Na2ZnSn3 (Cm); r²SCAN; unit cell volume (Z = 2) 313.1 Å³